formula  space group  theory  log moment slope with log volume  hydrostatic bulk modulus [GPa]
monoclinic Ti6GaAl5  P2/m  r2SCAN meta-GGA  2.07  120
Nb6VMo5  Immm  r2SCAN meta-GGA  3.56  206
monoclinic Sr2FeWO6  -  r2SCAN+U  -0.05  140
rhombohedral La2CuPdO6  R-3  r2SCAN meta-GGA  0.28  174
tetragonal Hf2V2Ru  I4/mmm  r2SCAN meta-GGA  2.35  138
rhombohedral Ag3Bi3MnSe8  R-3m  r2SCAN+rVV10  -0.03  55.7
rhombohedral Cu3InCr8S16  R3m  r2SCAN meta-GGA  0.54  94.7
Sr2Cr3As2O2  I4/mmm  r2SCAN meta-GGA  0.42  68.4
MnFeGa12  Pm  r2SCAN meta-GGA  2.09  59.0
tetragonal LaScGe  P4/nmm  r2SCAN meta-GGA  0.65  63.3
tetragonal ordered Hf0.5Zr1.5Sn  P-4m2  r2SCAN meta-GGA  3.10  106
Y5Mg4Ga  P4/mmm  r2SCAN meta-GGA  -0.51  48.0